Calculated properties

Calculations on ordered Sr$_{0.25}$Ca$_{0.75}$S (P4/mmm) with r²SCAN yield an ab-plane hole mass of 0.84 mₑ and a hole mass parallel to the c-axis of 1.0 mₑ. With r2SCAN+rVV10, we obtain for SiTeS (P21/c) an elastic stiffness constant C$_{46}$ of -7.0 GPa.